At the DFT-r2SCAN level, SrAg5Al7 (Imm2) shows an energy above the convex hull of 11 meV atom⁻¹, a cohesive energy of 3.32 eV per atom, a density of states at the Fermi energy of 0.24 per eV per atom, a band value of the electronic specific heat coefficient of 7.3 mJ/(mol K²) and a crystal density of 5.76 g cm⁻³.
At the DFT-r2SCAN level, LaAu3Ga7 (R-3c) shows an energy above the convex hull of 11 meV atom⁻¹, a cohesive energy of 3.54 eV per atom, a density of states at the Fermi energy of 0.20 per eV per atom, a band value of the electronic specific heat coefficient of 5.2 mJ/(mol K²), a crystal density of 9.80 g cm⁻³ and a ΔH_f (incl. SOC) of -0.465 eV per atom.
According to DFT-r2SCAN, Ti2RhPd (P4/mmm) has an energy above the convex hull of 30 meV atom⁻¹, a cohesive energy of 5.39 eV per atom, a density of states at the Fermi energy of 0.81 per eV per atom, a band value of the electronic specific heat coefficient of 7.64 mJ/(mol K²) and a crystal density of 8.38 g cm⁻³.
According to DFT-r2SCAN, ScHf2Al6 (P6/mmm) has an energy above the convex hull of 85 meV atom⁻¹, a cohesive energy of 4.69 eV per atom, a density of states at the Fermi energy of 0.33 per eV per atom, a band value of the electronic specific heat coefficient of 7.02 mJ/(mol K²), a crystal density of 5.90 g cm⁻³ and a ΔH_f (incl. SOC) of -0.432 eV per atom.
According to DFT-r2SCAN, MgNiGa4 (Cmcm) has an energy above the convex hull of 41 meV atom⁻¹, a cohesive energy of 3.17 eV per atom, a density of states at the Fermi energy of 0.30 per eV per atom, a band value of the electronic specific heat coefficient of 4.26 mJ/(mol K²) and a crystal density of 6.24 g cm⁻³.
At the DFT-r2SCAN level, ZrFeSb (P63mc) shows an energy above the convex hull of 140 meV atom⁻¹, a cohesive energy of 4.70 eV per atom, a density of states at the Fermi energy of 0.35 per eV per atom, a band value of the electronic specific heat coefficient of 2.46 mJ/(mol K²), a crystal density of 7.87 g cm⁻³ and a ΔH_f (incl. SOC) of -0.401 eV per atom.
According to DFT-r2SCAN, Y2Ir4Ga3Sn (P-4m2) has an energy above the convex hull of 36 meV atom⁻¹, a cohesive energy of 5.60 eV per atom, a density of states at the Fermi energy of 0.42 per eV per atom, a band value of the electronic specific heat coefficient of 10.0 mJ/(mol K²), a crystal density of 11.31 g cm⁻³ and a ΔH_f (incl. SOC) of -0.726 eV per atom.
According to DFT-r2SCAN, ordered Hf0.5Zr0.5V2 (F222) has an energy above the convex hull of 49 meV atom⁻¹, a cohesive energy of 5.08 eV per atom, a density of states at the Fermi energy of 1.10 per eV per atom, a band value of the electronic specific heat coefficient of 7.74 mJ/(mol K²), a crystal density of 7.70 g cm⁻³ and a ΔH_f (incl. SOC) of 0.039 eV per atom. Measurements on Hf0.5Zr0.5V2 (alloy, Laves phase, Fd-3m) find a Sommerfeld coefficient of 84.9 mJ/(mol K²).